1. orthorhombic ordered Hf₀.₅Ti₀.₅B₂ (space group No. 71): r2SCAN unit cell volume 111.0 Å³, number of atoms in the cell 12, volume per atom 9.250 Å³
2. tetragonal Zr₂GeP₃ (space group No. 115): PET-MAD-S 1.6 (machine-learned potential) volume of the conventional unit cell (Z = 1) 104.4 Å³
3. orthorhombic NiSeO₄ (nickel selenate) (space group No. 63): CHGNet 0.3.0 (machine-learned potential) (remark: not the ground state) unit cell volume 293.5 Å³, number of atoms in the cell 24
4. hexagonal MoRh₆Pd (space group No. 187): r2SCAN unit cell volume 112.2 Å³, number of atoms in the cell 8, volume per atom 14.03 Å³
5. orthorhombic CrCoNi₆ (space group No. 38): r2SCAN unit cell volume 172.6 Å³, number of atoms in the cell 16
6. orthorhombic NiV₂O₅ (space group No. 63): r²SCAN+U unit cell volume (32 atoms) 351.0 Å³
7. trigonal TiSiC₂ (space group No. 156): PET-MAD-S 1.6 (machine-learned potential) cell volume V (Z = 4) 187.3 Å³
8. Ba3SiS4O (space group R3m): PBEsol+SOC volume of the unit cell (hexagonal axes) 729.6 Å³, number of atoms in the cell 27
9. Ba8As5I (space group I-4): r²SCAN+rVV10 volume of the conventional unit cell 1006 Å³, number of atoms in the cell 28, volume per atom 35.92 Å³
10. tetragonal Ba₂MnSO₆ (space group No. 123): MACE-MPA-0 (machine-learned potential) (remark: not the ground state) unit cell volume 132.7 Å³, number of atoms in the cell 10, volume per atom 13.27 Å³
11. triclinic Bi₇As₉O₂₄ (space group No. 1): r2SCAN cell volume (Z = 1) 632.4 Å³
12. La2AgMg (space group Amm2): vdW-DF (remark: doubtful: it relaxed to a cell whose proportions differ from the given one's by over 8%) cell volume V 249.3 Å³, number of formula units Z 2
13. tetragonal Nb₅Au₃ (space group No. 123): HSE06 unit cell volume (8 atoms) 139.6 Å³
14. rhombohedral lanthanum gallate: PBEsol conventional cell volume (hexagonal axes, 30 atoms) 351.1 Å³, volume per atom 11.70 Å³
15. tetragonal BaMg₂Ag₂ (space group No. 139): PBE conventional cell volume (10 atoms) 271.1 Å³
16. cubic KTaF₆ (potassium hexafluorotantalate) (space group No. 225): r2SCAN unit cell volume 753.9 Å³, number of atoms in the cell 32, volume per atom 23.56 Å³
17. tetragonal La₂RhPd₃Al₄ (space group No. 115): r2SCAN unit cell volume (Z = 1) 194.2 Å³
18. orthorhombic Rh₅Ge₃ (space group No. 65): HISS cell volume (Z = 2) 217.2 Å³, volume per atom 13.57 Å³
19. hexagonal tungsten carbide: PBE+SOC unit cell volume 20.98 Å³, number of formula units Z 1
20. trigonal Ti₂C (dititanium carbide) (space group No. 164): HSEsol volume of the conventional unit cell (3 atoms) 38.44 Å³
21. rhombohedral CaPd₂NiGa₄ (space group No. 166): PET-OMat-S (machine-learned potential) cell volume (hexagonal axes, Z = 3) 419.2 Å³
22. ScPtAl (space group Pnma): r2SCAN unit cell volume 209.3 Å³, number of formula units Z 4
23. trigonal ScAlSi₂ (space group No. 164): r²SCAN+SOC conventional cell volume 142.5 Å³, number of atoms in the cell 8
24. trigonal Zn₂Cd₆S₇Se (space group No. 156): SevenNet-0 (machine-learned potential) conventional cell volume (16 atoms) 401.7 Å³